DFT results

| compound | space group | case | theory | remark | result |
|---|---|---|---|---|---|
| OsSBr7 | P1 | - | r2SCAN with spin-orbit coupling, self-consistent | - | self-consistent anisotropy constant K in r2SCAN 8.44 MJ/m³; self-consistent anisotropy energy per magnetic atom in r2SCAN 14.428 meV |
| CsTl2O2F3 | No. 166 | - | HSE06 | - | calculated band gap 1.68 eV |
| K8Ni2Mo3O16 | No. 5 | - | r2SCAN+U | - | density 2.88 g/cm³; energy above competing phases 49 meV/atom |
| LaSc2S4I | P4/mmm | - | PBEsol | - | hole mass (harmonic mean over directions) 0.610 m_e; shear modulus (Hill average) 14.54 GPa; Young's modulus (Hill average) 40.03 GPa; elastic constant C11 88.95 GPa; elastic constant C12 56.06 GPa |
| Li8PbO6 | R-3 | - | PBE | - | static dielectric constant 12.9 |
| AgIn | No. 156 | - | PW91 | doubtful | density of states within about 0.2 eV of the Fermi level 0.322 states/eV per atom; mean Fermi velocity 10.22 10⁵ m/s |
| Cu2ScGaO4 | No. 166 | SL with (m, n) = (2, 2) | LDA | - | calculated band gap 0.81 eV |
| ScHf2Os3Si3 | Amm2 | - | r2SCAN+rVV10 | - | highest plasma frequency of any direction 6.39 eV; difference between the highest and the lowest plasma frequency 4.77 eV |
| YZnAlSi | No. 25 | - | r2SCAN | - | density 4.48 g/cm³; cohesive energy 3.83 eV/atom; states at Fermi level 0.416 per eV per atom |
| K2AgIn3Se6 | No. 15 | - | r2SCAN+rVV10 | - | hole mass in the heaviest direction 12.36 mₑ; holes' distance to the next band at their edge 0.00 eV; electrons' least distance to the next band, among the states near their edge 0.47 eV; holes' least distance to the next band, among the states near their edge 0.00 eV; distance from the electrons' edge to the other spin's 0.00 eV; distance from the holes' edge to the other spin's 0.00 eV |
| VS2 | - | 2D form, 180°-twisted bilayer, S-on-S stacking | LDA | - | density of states within about 0.2 eV of the Fermi level 0.963 states/eV per atom; largest spin moment on one atom 0.000 μB |
| K2CuGaP2 | No. 59 | - | r2SCAN+rVV10 | - | calculated Kane energy of the transition across the least direct gap 1.28 eV |